Calculated properties

Crystal & Symmetry & Theory & Result \\
\hline
La$_{2}$Co$_{4}$Ge$_{3}$Sb & P4mm & r²SCAN & La 5d PDOS at E$_{F}$ (states/eV/La atom) 0.48; La 4f PDOS at E$_{F}$ (states/eV/La atom) 0.080; Co 3d PDOS at E$_{F}$ (states/eV/Co atom) 0.70; Ge 4s PDOS at E$_{F}$ (states/eV/Ge atom) 0.028; Ge 4p PDOS at E$_{F}$ (states/eV/Ge atom) 0.20; Sb 5s PDOS at E$_{F}$ (states/eV/Sb atom) 0.023 \\
Pd$_{2}$AgCd$_{3}$ & P4/mmm & r²SCAN & Pd 4d PDOS at E$_{F}$ (states/eV/Pd atom) 0.20; Ag 4d PDOS at E$_{F}$ (states/eV/Ag atom) 0.034; Cd 4d PDOS at E$_{F}$ (states/eV/Cd atom) 0.007 \\
Y$_{4}$Al$_{3}$Sn & Pmm2 & r²SCAN & Y 4d PDOS at E$_{F}$ (states/eV/Y atom) 0.82; Al 3p PDOS at E$_{F}$ (states/eV/Al atom) 0.29; Sn 5s PDOS at E$_{F}$ (states/eV/Sn atom) 0.007; Sn 5p PDOS at E$_{F}$ (states/eV/Sn atom) 0.14 \\
CuPdAsO$_{6}$ & P$\bar{3}$1c & r²SCAN & Cu 3d PDOS at E$_{F}$ (states/eV/Cu atom) 0.69; Pd 4d PDOS at E$_{F}$ (states/eV/Pd atom) 0.29; As 4s PDOS at E$_{F}$ (states/eV/As atom) 0.006; As 4p PDOS at E$_{F}$ (states/eV/As atom) 0.016; O 2p PDOS at E$_{F}$ (states/eV/O atom) 0.27 \\
Ag2ZnGa8 & C2/m & r²SCAN & Ag 4d PDOS at E$_{F}$ (states/eV/Ag atom) 0.053; Zn 3d PDOS at E$_{F}$ (states/eV/Zn atom) 0.011; Ga 4s PDOS at E$_{F}$ (states/eV/Ga atom) 0.077; Ga 4p PDOS at E$_{F}$ (states/eV/Ga atom) 0.29 \\
La$_{3}$Ni$_{4}$Si$_{4}$ & Immm & r²SCAN & La 5d PDOS at E$_{F}$ (states/eV/La atom) 0.84; La 4f PDOS at E$_{F}$ (states/eV/La atom) 0.084; Ni 3d PDOS at E$_{F}$ (states/eV/Ni atom) 0.71; Si 3p PDOS at E$_{F}$ (states/eV/Si atom) 0.57 \\
Y$_{2}$BiS & R$\bar{3}$m & r2SCAN+rVV10 & Y 4d PDOS at E$_{F}$ (states/eV/Y atom) 0.65; Bi 6s PDOS at E$_{F}$ (states/eV/Bi atom) 0.007; Bi 6p PDOS at E$_{F}$ (states/eV/Bi atom) 0.16; S 3p PDOS at E$_{F}$ (states/eV/S atom) 0.059 \\
La$_{5}$RhZn$_{2}$ & Pbam & r²SCAN & La 5d PDOS at E$_{F}$ (states/eV/La atom) 1.14; La 4f PDOS at E$_{F}$ (states/eV/La atom) 0.12; Rh 4d PDOS at E$_{F}$ (states/eV/Rh atom) 0.19; Zn 3d PDOS at E$_{F}$ (states/eV/Zn atom) 0.013 \\
Ta$_{3}$C$_{2}$ & P$\bar{3}$m1 & r²SCAN & Ta 5d PDOS at E$_{F}$ (states/eV/Ta atom) 0.38; C 2p PDOS at E$_{F}$ (states/eV/C atom) 0.065 \\
BaAg5Se4 & Immm & r2SCAN+rVV10 & Ag 4d PDOS at E$_{F}$ (states/eV/Ag atom) 0.18; Ba 5d PDOS at E$_{F}$ (states/eV/Ba atom) 0.14; Se 4p PDOS at E$_{F}$ (states/eV/Se atom) 0.68 \\
Y$_{2}$Co$_{4}$Ge$_{3}$P & P4mm & r²SCAN & Y 4d PDOS at E$_{F}$ (states/eV/Y atom) 0.44; Co 3d PDOS at E$_{F}$ (states/eV/Co atom) 0.64; Ge 4s PDOS at E$_{F}$ (states/eV/Ge atom) 0.022; Ge 4p PDOS at E$_{F}$ (states/eV/Ge atom) 0.19; P 3p PDOS at E$_{F}$ (states/eV/P atom) 0.15 \\
Nb2Ni2Au & P4/mbm & r²SCAN & Nb 4d PDOS at E$_{F}$ (states/eV/Nb atom) 1.11; Ni 3d PDOS at E$_{F}$ (states/eV/Ni atom) 0.44; Au 5d PDOS at E$_{F}$ (states/eV/Au atom) 0.20 \\
HgSnAs2 & I-42d & r2SCAN+rVV10 & Hg 5d PDOS at E$_{F}$ (states/eV/Hg atom) 0.001; Sn 5s PDOS at E$_{F}$ (states/eV/Sn atom) 0.00; Sn 5p PDOS at E$_{F}$ (states/eV/Sn atom) 0.00; As 4s PDOS at E$_{F}$ (states/eV/As atom) 0.00; As 4p PDOS at E$_{F}$ (states/eV/As atom) 0.009 \\
Zr2S3 & C2/m & r²SCAN & Zr 4d PDOS at E$_{F}$ (states/eV/Zr atom) 0.94; S 3p PDOS at E$_{F}$ (states/eV/S atom) 0.11 \\
ScAu$_{4}$Si$_{2}$ & Cmmm & r²SCAN & Sc 3d PDOS at E$_{F}$ (states/eV/Sc atom) 0.60; Au 5d PDOS at E$_{F}$ (states/eV/Au atom) 0.079; Si 3p PDOS at E$_{F}$ (states/eV/Si atom) 0.22 \\
Li$_{3}$PaHf$_{2}$Se$_{6}$ & C2/m & r²SCAN & Pa 6d PDOS at E$_{F}$ (states/eV/Pa atom) 0.36; Pa 5f PDOS at E$_{F}$ (states/eV/Pa atom) 1.22; Hf 5d PDOS at E$_{F}$ (states/eV/Hf atom) 0.70; Se 4p PDOS at E$_{F}$ (states/eV/Se atom) 0.053 \\
Ni$_{2}$Au & Fd$\bar{3}$m & r²SCAN & Ni 3d PDOS at E$_{F}$ (states/eV/Ni atom) 1.00; Au 5d PDOS at E$_{F}$ (states/eV/Au atom) 0.15 \\
Sr$_{2}$Al$_{7}$Ge & P4mm & r²SCAN & Sr 4d PDOS at E$_{F}$ (states/eV/Sr atom) 0.32; Al 3p PDOS at E$_{F}$ (states/eV/Al atom) 0.21; Ge 4s PDOS at E$_{F}$ (states/eV/Ge atom) 0.14; Ge 4p PDOS at E$_{F}$ (states/eV/Ge atom) 0.14 \\
V$_{4}$W$_{3}$Rh & Pmmm & r²SCAN & V 3d PDOS at E$_{F}$ (states/eV/V atom) 0.62; W 5d PDOS at E$_{F}$ (states/eV/W atom) 0.41; Rh 4d PDOS at E$_{F}$ (states/eV/Rh atom) 0.65 \\
Ni$_{2}$PdZn$_{8}$ & C2/m & r²SCAN & Ni 3d PDOS at E$_{F}$ (states/eV/Ni atom) 0.34; Pd 4d PDOS at E$_{F}$ (states/eV/Pd atom) 0.12; Zn 3d PDOS at E$_{F}$ (states/eV/Zn atom) 0.006 \\
La$_{2}$Pt$_{3}$AgSn$_{4}$ & P$\bar{4}$m2 & r²SCAN & La 5d PDOS at E$_{F}$ (states/eV/La atom) 0.64; La 4f PDOS at E$_{F}$ (states/eV/La atom) 0.11; Pt 5d PDOS at E$_{F}$ (states/eV/Pt atom) 0.22; Ag 4d PDOS at E$_{F}$ (states/eV/Ag atom) 0.066; Sn 5s PDOS at E$_{F}$ (states/eV/Sn atom) 0.043; Sn 5p PDOS at E$_{F}$ (states/eV/Sn atom) 0.34 \\
Ca$_{2}$Cu$_{4}$AlSi$_{3}$ & P$\bar{4}$m2 & r²SCAN & Ca 3d PDOS at E$_{F}$ (states/eV/Ca atom) 0.33; Cu 3d PDOS at E$_{F}$ (states/eV/Cu atom) 0.13; Al 3p PDOS at E$_{F}$ (states/eV/Al atom) 0.35; Si 3p PDOS at E$_{F}$ (states/eV/Si atom) 0.50 \\
TiNbMn & Imma & r²SCAN & Ti 3d PDOS at E$_{F}$ (states/eV/Ti atom) 0.53; Nb 4d PDOS at E$_{F}$ (states/eV/Nb atom) 0.57; Mn 3d PDOS at E$_{F}$ (states/eV/Mn atom) 0.49 \\
ZrTiCu$_{2}$ & P4/mmm & r²SCAN & Zr 4d PDOS at E$_{F}$ (states/eV/Zr atom) 0.61; Ti 3d PDOS at E$_{F}$ (states/eV/Ti atom) 0.76; Cu 3d PDOS at E$_{F}$ (states/eV/Cu atom) 0.089 \\